orthorhombic Li<sub>2</sub>HfTa (space group Pmm2, No. 25) was studied in PBE, where its unit cell volume (4 atoms) equals 76.86 Å³.
orthorhombic Mg<sub>2</sub>TiGeN<sub>4</sub> (space group Pmn2<sub>1</sub>, No. 31) was studied in HSE06, where its unit cell volume equals 191.9 Å³ and its number of atoms in the cell equals 16.